Computed values

Within r2SCAN with HSE06 band edges, a hydrogen interstitial defect (H(i)) in orthorhombic scandium(III) molybdate (in the growth environment that most promotes this defect) is found to have a formation energy with the Fermi level at midgap of 0.07 eV. Ba2CuF14Mn2Zn (space group C2/c) was studied in r2SCAN+U, where its shortest Mn–F distance equals 1.83 Å, its shortest Cu–F distance equals 1.90 Å, its shortest Zn–F distance equals 2.03 Å and its shortest Ba–F distance equals 2.64 Å. B4 magnesium selenide (temperature: 300, mass of: Mg, mass: 63.5) was studied in Boltzmann equation in r2SCAN, with Mg's mass set to 63.5, where its relative coherence contribution to the lattice thermal conductivity at room temperature (BTE, r2SCAN, one element's mass changed) equals 0.30 %, its Γ_4ph/Γ_total of heat-carrying phonons at room temperature (r2SCAN, BTE, mass of one element changed) equals 16.1 %, its mean free path above which phonons carry half of the heat at room temperature (Boltzmann transport equation, r²SCAN, altered mass for one element) equals 76.4 nm, its BTE-calculated LTC along the a axis at room temperature using r2SCAN with one element assigned a different mass equals 17.08 W m⁻¹ K⁻¹, its phonon thermal conductivity along the b axis at room temperature from r²SCAN Boltzmann transport calculations with the mass of one atomic species modified equals 17.08 W m⁻¹ K⁻¹ and its r²SCAN Boltzmann transport lattice thermal conductivity κ_lat along c at room temperature with an artificial mass for one element equals 17.66 W m⁻¹ K⁻¹. AcCrO4Br (space group C2/m) was studied in r²SCAN, where its ⟨V_Bader⟩(Cr) equals 7.2 Å³, its ⟨V_Bader⟩(Ac) equals 22.5 Å³, its ⟨V_Bader⟩(Br) equals 38.3 Å³ and its ⟨V_Bader⟩(O) equals 17.2 Å³. Within r2SCAN+U, KSrTiF6 (space group Imma) is found to have an electron density-of-states effective mass of 12 m₀, an effective density of states in the conduction band at room temperature of 9.9e+20 cm⁻³, an E(next same-spin CB) − E(lowest CB) of 0.09 eV, an energy offset to the CBM of the other spin channel of 0.61 eV, a m*_DOS,h of 23 m₀ and a VB effective density of states at room temperature of 2.7e+21 cm⁻³. Se5Ta (space group Cmcm) was studied in r2SCAN+rVV10, where its ε1 at 633 nm equals 0.51 and its imaginary part of the dielectric function at 633 nm equals 6.6. Within r2SCAN + SOC, Cd2SeTe (space group I-42d) (remark: The undoped crystal's own electrons and holes change the coefficient by 10 μV/K or more up to 10¹⁸ per cm³ at 900 K, and the second set's often at heavier doping and lower temperature too. Those values hang on the gap, and on giving electrons and holes the same relaxation time. r2SCAN usually makes a gap too narrow. HSE06 gives these bands a gap of 1.27 eV) is found to have a relaxation-time-normalized electrical conductivity of the undoped crystal at 600 K of 0.00054 ×10¹⁸ per Ω m s and a relaxation-time-normalized electrical conductivity of the undoped crystal at 900 K of 0.019 ×10¹⁸ per Ω m s. AsSe7Sn4 (space group Cm) was studied in r2SCAN+rVV10, where its Sn 5s contribution to N(EF) in states per eV per Sn atom equals 0.24, its Sn 5p contribution to N(EF) in states per eV per Sn atom equals 0.056, its As 4s contribution to N(EF) in states per eV per As atom equals 0.085, its As 4p contribution to N(EF) in states per eV per As atom equals 0.22 and its Se 4p contribution to N(EF) in states per eV per Se atom equals 0.33. A nanosheet of Co2Se3Ti (space group P2_1/m) (2 monolayers) was studied in rVV10, where its electronic density of states near the Fermi level (within about 0.2 eV) equals 0.672 states/eV per atom, its degree of spin polarisation around EF equals -49.23 % and its highest spin moment of any atom equals 1.508 Bohr magnetons. Within r²SCAN, CoSnZr (space group Pnma) is found to have a ⟨V_Bader⟩(Zr) of 15.0 Å³, a ⟨V_Bader⟩(Co) of 16.9 Å³ and a ⟨V_Bader⟩(Sn) of 21.6 Å³. Within r²SCAN, AgPd5Si (space group P4/mmm) is found to have a bare plasma frequency ωpl of 5.28 eV, an rms band velocity at the Fermi level of 7.10 ×10⁵ m/s, an interconnect figure of merit ρλ of 13.2 ×10⁻¹⁶ Ω m², a minimum plasma frequency of 4.60 eV, a maximum plasma energy ħω_p of 5.58 eV and an electrical resistivity times electron mean free path (ρ·λ) for transport along the best axis of 12.1 ×10⁻¹⁶ Ω m². Within r2SCAN+rVV10, BrF6HgP (space group P1) is found to have a shortest P–F distance of 1.58 Å, a shortest Hg–F distance of 2.47 Å and a shortest Hg–Br distance of 2.53 Å. Within r2SCAN+rVV10, AlAsS3 (space group C2/m) (remark: elastically unstable) is found to have a stiffness coefficient c46 of -0.7 GPa. The (001) surface plane of BiSbSe3 (space group Pnma) (Se termination above Sb, from the bulk band edges) was studied in r2SCAN+rVV10, where its surface electron affinity equals 4.5 eV. Within r2SCAN+U, MgWF6 (space group R-3) is found to have a shortest Mg–F distance of 1.98 Å and a shortest W–F distance of 1.98 Å. Within HSE06, Sc4Te4Se (space group C2/m) is found to have a calculated Eg of 0.0 eV.